DFT results

Sc6PtBi2 [P-62m] by DFT-r2SCAN -> DOS(EF) 0.67 per eV per atom
Nb₁₀Ge₆P [P-31m] by DFT-r2SCAN -> DOS(EF) 0.51 per eV per atom
VCr2 [I4/mmm] by DFT-r2SCAN -> DOS(EF) 0.65 per eV per atom
Ti₃Ta₃Ge₄ [Amm2] by DFT-r2SCAN -> DOS(EF) 0.33 per eV per atom